Calculated properties

r²SCAN with spin–orbit coupling run on Rb2TlScBr6 (R-3) finished: r2SCAN gap with SOC = 3.13 eV